Computed values

PbH4 in C2/c; HSE06+D3; volume of the conventional unit cell 339.0 Å³; number of atoms in the cell 20